First-principles data

| crystal | space group | theory | work of adhesion to Pd(001) by r2SCAN+rVV10 [J/m²] | energy of the interface with Pd(001) by r2SCAN+rVV10 [J/m²] | wetting ratio with Pd(001) by r2SCAN+rVV10 |
|---|---|---|---|---|---|
| calcium ferrite-type Al2CaO4 | Pnma, no. 62 | r2SCAN+rVV10 | 1.01 | 3.05 | 0.24 |